Computed values

Compound & Space group & Case & Theory & Remark & Result \\
\hline
C$_8$H$_{18}$N$_{12}$ & P$\bar{1}$ & - & r²SCAN+rVV10 & - & energy above the convex hull 212 meV/atom; E$_{coh}$ per atom 4.28 eV atom⁻¹; ρ$_{calc}$ 1.47 g/cm3 \\
Cu2AlBS4 & I-4 & - & optB88-vdW & without LO-TO splitting & highest-frequency Γ mode without LO–TO splitting 581 cm⁻¹ \\
Na2Ta4O11 & R-3c & Ta on Na's site & HSE06 & - & transition level (+4/+3) above E$_v$ 3.94 eV; transition level (+4/+3) below E$_c$ 1.08 eV; triple donor level (+3/+2) above E$_v$ 4.87 eV; triple donor level (+3/+2) below E$_c$ 0.14 eV \\
CaIrPtGa2 & P4/nmm & - & r2SCAN & - & reflectivity for light of wavelength 450 nm 53 %; reflectivity for light of wavelength 550 nm 61 %; reflectivity for light of wavelength 633 nm 64 %; reflectivity for light of wavelength 650 nm 64 % \\
HgPbP$_{14}$ & Pnma & point defect Se$_\text{P}$, Wyckoff 8d, x = 0.14, y = 0.05, z = 0.14 & r²SCAN with HSE06 band edges & further charges may be stable & transition level (+1/−1) above E$_v$ 1.48 eV; transition level (+1/−1) below E$_c$ 0.56 eV \\
Y2HgAl & P4/mmm & - & MS1 & - & density of states within about 0.2 eV of the Fermi energy 0.496 states/eV per atom; avg. Fermi velocity v$_F$ 4.429 10⁵ m/s \\
Mn$_3$WO$_6$ & R3 & absolute temperature 300 K & r²SCAN+U & - & percentage ratio of third-order to harmonic forces under classical thermal sampling 17; 4ph percentage of the scattering rate of heat-carrying modes 10; percentage contribution of tunneling to thermal conductivity 12 \\
MgBe$_8$C$_3$N$_2$ & P$\bar{3}$m1 & - & HSE06 & - & calculated energy band gap 2.26 eV \\
corundum-type indium sulfide & - & hole transport & r²SCAN + spin-orbit coupling & The undoped crystal's own electrons and holes change the coefficient by 10 μV/K or more up to 10¹⁸ per cm³ at 900 K, and the second set's often at heavier doping and lower temperature too. Those values hang on the gap, and on giving electrons and holes the same relaxation time. r2SCAN usually makes a gap too narrow. HSE06 gives these bands a gap of 1.40 eV & Seebeck coefficient at 900 K and a carrier concentration of 1e+18 cm⁻³ 575 μV K⁻¹; Seebeck coefficient at 900 K and a carrier concentration of 1e+19 cm⁻³ 599 μV K⁻¹; Seebeck coefficient at 900 K and a carrier concentration of 1e+20 cm⁻³ 404 μV K⁻¹; Seebeck coefficient at 900 K and a carrier concentration of 1e+21 cm⁻³ 216 μV K⁻¹ \\
Y$_3$Rh$_2$Si$_4$ & C2/m & - & r2SCAN & - & maximum ρλ over the transport axes 34.4 ×10⁻¹⁶ Ω m² \\
Y$_6$AlTe$_5$ & C2/m & - & r²SCAN+rVV10 & - & real dielectric function ε$_1$(633 nm) 3.9; ε$_2$ at 633 nm 7.7 \\
Y$_{12}$Ni$_5$In & Immm & - & r2SCAN & - & number of 5p electrons per indium atom in filled states 2.7; DOS-weighted average of E − E$_F$ over occupied In 5p states -1.53 eV \\
Ba$_2$Ca$_2$As$_2$O & I4/mmm & hole transport & HSE06 + spin-orbit coupling & - & maximum S²σ/τ at 300 K 3.3 ×10¹⁰ W/(m K² s); maximum S²σ/τ at 900 K 22 ×10¹⁰ W/(m K² s) \\
AgCuPS$_4$ & I$\bar{4}$ & (001) in-plane biaxial strain of -4.5% & PBEsol & - & minimum optical phonon frequency ω$_{min}$ at the Γ point (imaginary modes negative) 62.58 cm⁻¹ \\
L12 triiron aluminide & Pm$\bar{3}$m & (111) slab, top layer Fe$_3$Al, then Fe$_3$Al & r2SCAN & - & displacement of surface aluminum atoms away from the middle of the slab 0.23 Å; displacement of surface iron atoms away from the middle of the slab -0.07 Å \\
La$_2$Ag$_3$In & Fmmm & - & r2SCAN & - & hyperbolic bandwidth 0.00 eV; absorptive part ε$_2$ of the interband dielectric function averaged from 800 to 2500 nm 37 \\
Pb$_5$Ti$_5$O$_{14}$ & P1 & point defect Vac$_\text{Ti}$, 1a position (0.62, 0.96, 0.8), optimal growth conditions for forming this defect & r²SCAN with HSE06 band edges & further charges may be stable; Its formation energy is below zero at every Fermi level, so either the crystal takes up this defect in bulk, or a competing phase that would limit it isn't listed & defect formation energy at mid-gap -2.72 eV \\
Ti$_4$CN$_3$ & P2/c & - & HSE06 & - & calculated energy band gap 0.00 eV \\
Ta$_3$AlC$_2$ MAX phase & - & +0.5% uniaxial strain parallel to [0001] & PET-OMAD-S (machine-learned potential) & - & minimum optical phonon frequency ω$_{min}$ at the Γ point (imaginary modes negative) 46.90 cm⁻¹ \\
half-Heusler ZrRuSb & - & - & r2SCAN & - & bulk elastic modulus 148 GPa \\
6H-perovskite Ba$_3$GdRu$_2$O$_9$ & - & - & r2SCAN & - & energy above the convex hull 0.0 meV/atom; E$_{coh}$ per atom 5.71 eV atom⁻¹; ρ$_{calc}$ 6.83 g/cm3 \\
Ba$_2$CdP$_2$ & Cmc2$_1$ & point defect Vac$_\text{Cd}$ (q = 0) & r2SCAN & - & total magnetic moment change ΔM upon vacancy formation 0.92 Bohr magnetons \\
Ba$_2$HfO$_4$ & I4/mmm & point defect N$_\text{O}$, Wyckoff 4c, x = 0, y = 0.5, z = 0, in the chemical potential limit that most favors the defect & r²SCAN with HSE06 band edges & - & energy of formation for net charge 0 with the electron chemical potential at the VBM 1.64 eV; energy of formation for net charge -1 with the electron chemical potential at the VBM 3.60 eV \\
La$_2$ScAg & I4/mmm & - & PBEsol & - & ρ$_{calc}$ 6.660 g/cm3; ⟨d$_{NN}$⟩ 3.140 Å; cell parameter a 5.106 Å; length of lattice vector c 16.47 Å; average distance from the Sc site to its 4 nearest neighbors 2.996 Å \\